Computed values

Calculations on In2Cu8S9 in P-3m1 with r2SCAN yield a unit cell volume of 357.6 Å³, a number of atoms in the cell of 19 and a volume per atom of 18.82 Å³.

Calculations on GaIn3PSb3 in R3m with r2SCAN yield a unit cell volume (hexagonal axes) of 748.3 Å³ and a number of formula units Z of 3.